CaNiGa4 (space group Pmma), substitutional Au on the Ni site, on 1 of 4 sublattice sites
functional: r²SCAN+SOC
electronic density of states near the Fermi level (within about 0.4 eV): 0.318 states/eV per atom